First-principles data

DFT (r2SCAN) predicts that Nb5Ge3B [No. 193] has an energy of the highest-frequency phonon mode of 73 meV.
DFT (r2SCAN) gives La2Rh4GaGe3 [P-4m2] an energy of the highest-frequency phonon mode of 30 meV.
DFT (r2SCAN) gives Al5Ru6Nb [No. 71] an energy of the highest-frequency phonon mode of 44 meV.
DFT (r2SCAN) predicts that SnPdMg [No. 216] has an energy of the highest-frequency phonon mode of 29 meV.
PBEsol + spin-orbit coupling predicts that IrLaAs [No. 109] has an energy of the highest-frequency phonon mode of 31 meV.
DFT (r2SCAN) gives Ga9Ru5La2 [No. 139] an energy of the highest-frequency phonon mode of 34 meV.
DFT (r2SCAN) gives Ru3ScC [No. 221] an energy of the highest-frequency phonon mode of 91 meV.
DFT (r2SCAN) gives delta′-niobium(III) nitride [No. 194] an energy of the highest-frequency phonon mode of 82 meV.
DFT (r2SCAN) predicts that Al2Ru3B2 [No. 65] has an energy of the highest-frequency phonon mode of 100 meV.
DFT (r2SCAN) predicts that ZnPt3Ca2Si4 [No. 115] has an energy of the highest-frequency phonon mode of 45 meV.
DFT (r2SCAN) predicts that Sc8C3N [R-3m] has an energy of the highest-frequency phonon mode of 76 meV.